SrNi4O8 (space group R-3m) by HSE06 → HSE06 frequency of the strongest IR mode 516 cm⁻¹, HSE06 IIR of the most intense line 3965 km/mol per formula unit, summed intensity of all IR-active modes per unit volume with the HSE06 hybrid functional 53.42 km/mol per Å³, strongest IR line intensity normalized to the sum of all IR intensities, calculated with HSE06 45 %, frequency of the highest optical mode at Γ calculated with the HSE06 hybrid functional, neglecting LO–TO splitting 678 cm⁻¹